Computed values

Task: estimate the GGA-PBEsol result for ordered Mg0.25Zn0.75O (space group P4/mmm).
Answer: unit cell volume 76.99 Å³, number of atoms in the cell 8 and volume per atom 9.624 Å³

Task: estimate the MACE-MPA-0 (machine-learned potential) result for sodium manganese selenide (NaMnSe2) (space group I-4m2).
Answer: cell volume 192.3 Å³ and number of formula units Z 2

Task: estimate the r2SCAN+SOC result for Nb2PdPtGe2 (space group Pmc21).
Answer: unit cell volume (Z = 2) 191.0 Å³ and volume per atom 15.91 Å³

Task: estimate the r²SCAN result for the Nb-Ru compound NbRu (space group Pmma).
Answer: unit-cell volume 189.6 Å³ and number of formula units Z 6

Q: What does GGA-PBE give for the Mn-Ir-Pt compound Mn2IrPt (space group I4/mmm)?
A: The unit cell volume is 111.7 Å³ and the number of formula units Z is 2.

Q: What does HSE06 give for SrPoO3 (space group R3c)?
A: The unit cell volume (hexagonal axes, 30 atoms) is 519.3 Å³ and the volume per atom is 17.31 Å³.

Q: What does PET-MAD-S 1.6 (machine-learned potential) give for Al4B2P5N (space group P1)?
A: The unit cell volume is 185.5 Å³ and the number of atoms in the cell is 12.

Q: What does r2SCAN+rVV10 give for Au2IBr (space group I41md)?
A: The volume of the conventional unit cell is 490.1 Å³ and the number of formula units Z is 4.

Task: estimate the rMS-RPBEl result for AlB2-type yttrium diboride (space group P6/mmm).
Answer: cell volume V 36.63 Å³, number of atoms in the cell 3 and volume per atom 12.21 Å³

Q: What does GGA-PBEsol give for Ag3Bi (space group Pm-3m)?
A: The cell volume V (4 atoms) is 78.66 Å³.

Task: estimate the AM05 result for tantalum tungsten rhenium phosphide (TaWRe2P4) (space group Amm2).
Answer: cell volume (16 atoms) 227.4 Å³

Task: estimate the HSE06 result for the Ta-Cu-Al compound TaCuAl (space group Imma).
Answer: cell volume V 173.4 Å³ and number of atoms in the cell 12

Q: What does r²SCAN give for scheelite-type CaMoO4 (space group I41/a)?
A: The cell volume (Z = 4) is 312.4 Å³.

Q: What does PET-MAD-S 1.6 (machine-learned potential) give for the La-Pt-Au compound LaPtAu3 (space group Imm2)?
A: The volume of the unit cell (10 atoms) is 210.2 Å³.

Task: estimate the r²SCAN result for La3B2N4 (space group Immm).
Answer: volume of the conventional unit cell 256.5 Å³, number of formula units Z 2 and volume per atom 14.25 Å³

Q: What does r²SCAN give for Zr2CN (space group P4mm)?
A: The unit cell volume (Z = 3) is 150.8 Å³.

Q: What does r²SCAN give for LiIr3 (space group P63/mmc)?
A: The cell volume (Z = 2) is 107.8 Å³ and the volume per atom is 13.48 Å³.

Q: What does GGA-PBEsol give for TiMoGe2Si2 (space group F222)?
A: The unit cell volume is 343.6 Å³ and the number of formula units Z is 4.

Task: estimate the PET-OMAD-S (machine-learned potential) result for lead cadmium tin sulfide (Pb2Cd2SnS5) (space group I4mm).
Answer: volume of the unit cell 462.1 Å³, number of atoms in the cell 20 and volume per atom 23.11 Å³

Q: What does r²SCAN give for the Y-Pt-Sn compound YPtSn (space group P63mc)?
A: The conventional cell volume (Z = 2) is 133.2 Å³ and the volume per atom is 22.21 Å³.

Task: estimate the optPBE-vdW result for CmPt2 (space group Fd-3m).
Answer: conventional cell volume (24 atoms) 468.7 Å³

Task: estimate the LAK result for strontium lanthanum iron oxide (Sr2LaFeO6) (space group Fm-3m) (remark: not the ground state).
Answer: volume of the conventional unit cell 581.1 Å³ and number of atoms in the cell 40

Q: What does MACE-MPA-0+D3(BJ) (machine-learned potential) give for NaLiCr2F8 (space group Immm)?
A: The unit cell volume (24 atoms) is 294.8 Å³ and the volume per atom is 12.28 Å³.

Q: What does HSE06 give for LaPd2As2 (space group Fmmm)?
A: The unit cell volume (Z = 4) is 386.8 Å³.

Q: What does r2SCAN+U give for barium calcium manganese oxide (Ba7Ca2Mn5O20) (space group R-3m)?
A: The unit cell volume (hexagonal axes) is 1510 Å³, the number of atoms in the cell is 102 and the volume per atom is 14.80 Å³.

Q: What does GGA-PBEsol give for the Ti-Ni-Ga compound TiNi2Ga (space group P4/mmm)?
A: The cell volume V (4 atoms) is 50.32 Å³.

Task: estimate the GGA-PBEsol result for zirconium molybdenum nitride (ZrMoN2) (space group P4/mmm).
Answer: unit cell volume 43.30 Å³ and number of atoms in the cell 4

Q: What does r2SCAN+U+rVV10 give for Cs3FeCl5 (space group P21/m)?
A: The cell volume is 551.0 Å³, the number of formula units Z is 2 and the volume per atom is 30.61 Å³.

Task: estimate the optB88-vdW result for titanium dioxide-B.
Answer: unit-cell volume 290.5 Å³ and number of formula units Z 8

Q: What does GGA-PBEsol give for tungsten cobalt boride (W2CoB2) (space group Immm)?
A: The cell volume V is 100.8 Å³ and the number of formula units Z is 2.

Task: estimate the r2SCAN+rVV10 result for Cs3SbS4·H2O (space group P21/c).
Answer: unit cell volume 1230 Å³ and number of formula units Z 4

Task: estimate the EAM (force field) result for the W-Ta compound W5Ta (space group P4/mmm).
Answer: unit cell volume (6 atoms) 96.78 Å³